DFT results

Ni1 S1 [Fm-3m]
functional: GGA-PBE
unit cell volume: 106.2 Å³
number of formula units Z: 4
volume per atom: 13.27 Å³

Hf2 N4 Rb1 Ta1 [P-6m2]
functional: r²SCAN
unit cell volume: 105.7 Å³
number of atoms in the cell: 8

Cr1 S2 Se4 V2 [P3m1]
functional: r²SCAN+rVV10
unit cell volume (Z = 1): 181.7 Å³

As3 Ga2 In4 Sb3 [Cm]
functional: PBE+D3(BJ)
unit cell volume: 718.7 Å³
number of formula units Z: 2

La2AgAuO6 [Pm]
functional: r²SCAN
unit cell volume: 150.8 Å³
number of formula units Z: 1
volume per atom: 15.08 Å³

hcp Y [P63/mmc]
functional: GGA-PBE
unit cell volume (2 atoms): 65.70 Å³
volume per atom: 32.85 Å³

Ge3N2 [R-3m]
functional: PET-OMat-S (machine-learned potential)
unit cell volume (hexagonal axes): 198.0 Å³
number of formula units Z: 3
volume per atom: 13.20 Å³

Cs1 I3 Rb2 [P-3m1]
functional: HSE
unit cell volume (Z = 1): 325.4 Å³